1. pyrite-type ZnS2, partner: Ag(001): DFT-r2SCAN r²SCAN adhesion energy per unit area on silver (001) 0.41 J/m²